First-principles data

[r2SCAN+rVV10] K3O(NO2) (space group P-421m): unit-cell volume = 258.9 Å³, number of formula units Z = 2, volume per atom = 18.49 Å³
[MACE-MPA-0 (machine-learned potential)] MgHf2Ir3 (space group P4/mmm) (remark: doubtful: it relaxed to a cell whose proportions differ from the given one's by over 8%): unit-cell volume (6 atoms) = 101.5 Å³, volume per atom = 16.91 Å³
[SevenNet-l3i5+D3(BJ) (machine-learned potential)] InGa3Se4 (space group Cm): cell volume = 826.4 Å³, number of atoms in the cell = 32, volume per atom = 25.82 Å³
[DFT-PBEsol] TiMoNi2Zn2 (space group P-3m1): unit-cell volume (6 atoms) = 76.47 Å³, volume per atom = 12.74 Å³
[DFT-PBEsol] MnBAsO (space group Pmc21): unit cell volume = 106.0 Å³, number of formula units Z = 2
[DFT-PBEsol] Pt7Pd (space group Fm-3m): volume of the unit cell (32 atoms) = 478.6 Å³, volume per atom = 14.96 Å³
[DFT (r2SCAN)] InGaAl2O6 (space group P1): volume of the conventional unit cell = 107.8 Å³, number of formula units Z = 1
[r2SCAN+U] Ba3CuNb2O9 (space group C2/m): cell volume V (Z = 2) = 412.8 Å³
[optB88-vdW] CsRb3Sr2Ca2As4 (space group Fmm2): cell volume = 1828 Å³, number of formula units Z = 4
[PET-OMAD-S (machine-learned potential)] Pb2ZrNbO6 (space group P4/mmm): unit cell volume (Z = 1) = 137.0 Å³
[DFT (LDA)] La2AsTe (space group R-3m): cell volume V (hexagonal axes) = 362.0 Å³, number of formula units Z = 3
[DFT (r2SCAN)] Ca2LaHF6 (space group I4/mmm): volume of the unit cell (20 atoms) = 257.6 Å³
[rev-vdW-DF2] LaZrAs2 (space group R-3m): conventional cell volume (hexagonal axes) = 292.6 Å³, number of formula units Z = 3
[DFT (LDA)] Sn3Ge2Se10 (space group P-3m1): unit-cell volume = 355.3 Å³, number of formula units Z = 1, volume per atom = 23.69 Å³
[r2SCAN+D3(BJ)] B4N3P (space group P-6m2): conventional cell volume = 85.66 Å³, number of atoms in the cell = 8, volume per atom = 10.71 Å³
[MEAM (force field)] MnFe3 (space group C2/m): unit cell volume = 95.44 Å³, number of formula units Z = 2, volume per atom = 11.93 Å³